La6Sb5S [No. 12]; r2SCAN+rVV10; lanthanum 5d occupation number per atom: 2.0; lanthanum 4f occupation number per atom: 0.2; barycentre of the filled part of the La 4f band referenced to the Fermi energy: -1.78 eV; antimony 5s occupation number per atom: 1.5; barycentre of the filled part of the Sb 5s band referenced to the Fermi energy: -8.97 eV; antimony 5p occupation number per atom: 3.7
Cs4PbGe3Cl12 [No. 229]; r2SCAN+rVV10; germanium electric field gradient (EFG) asymmetry parameter: 0.00; absolute value of the nuclear quadrupole coupling constant of germanium: 9.81 MHz; Ge NQR frequency ν_NQR (highest line): 1.64 MHz
defect chalcopyrite ZnAl2Se4, Zn on the Al site (Zn_Al), Wyckoff position 2b at (0, 0, 0.5); r2SCAN with HSE06 band edges (remark: further charges may be stable); zero-phonon line for electron capture in charge state 0: 2.46 eV; E_rel (e⁻ capture at q = 0): 0.51 eV; mean phonon energy E_ph for capture of an electron by the 0 charge state: 25 meV; Huang–Rhys factor (lower bound) for electron capture in the 0 charge state: 20.6; configuration-coordinate crossing-point barrier for electron capture by the 0 charge state: 1.86 eV; E_em (radiative e⁻ capture, initial charge 0): 1.95 eV
Rb3CaCe2Se6 [No. 12]; r2SCAN+rVV10; DOS at E_F: 0.91 per eV per atom
Li4Ca2MgSi2N6 [No. 12], vacant Ca site (Va_Ca), optimal growth conditions for forming the defect; r2SCAN with HSE06 band edges; E_form at the VBM (q = +2): 3.55 eV; E_form at the VBM (q = +1): 4.45 eV; E_form at the VBM (q = -1): 5.95 eV; E_form at the VBM (q = -2): 6.31 eV
CsCr(CO3)2 [R-3], at 600 K; r2SCAN+U; median group speed of heat-carrying modes in the direction of best heat conduction: 2.4 km/s; median relaxation time of heat-carrying phonons along the highest-κ direction: 1.5 ps
Sr3Zn8In3 [No. 71]; r2SCAN meta-GGA; zinc 3d occupation number per atom: 10; barycentre of the filled part of the Zn 3d band referenced to the Fermi energy: -7.44 eV; indium 5s occupation number per atom: 1.4; barycentre of the filled part of the In 5s band referenced to the Fermi energy: -5.44 eV; indium 5p occupation number per atom: 2.9; barycentre of the filled part of the In 5p band referenced to the Fermi energy: -2.61 eV
arsenopyrite-type RhP2; HSE06 hybrid DFT; calculated VBM–CBM gap: 0.81 eV [observed: optical gap 1.0 eV (300 K, direct, approximate)]
MgAuZn3 [No. 11]; r2SCAN meta-GGA; gold 5d occupation number per atom: 9.8; barycentre of the filled part of the Au 5d band referenced to the Fermi energy: -5.35 eV; zinc 3d occupation number per atom: 10; barycentre of the filled part of the Zn 3d band referenced to the Fermi energy: -7.69 eV
EuCO2Cl [No. 12]; HSE06 hybrid DFT; calculated direct gap E_g^dir: 1.10 eV
Ti3TaGe2C2 [No. 156]; the bands' velocities (r2SCAN, with PBEsol's spin-orbit correction); unscreened plasma frequency ω_p from the r²SCAN functional: 4.79 eV
Li5BiO [No. 19]; r2SCAN meta-GGA; heat of formation: -1.18 eV/atom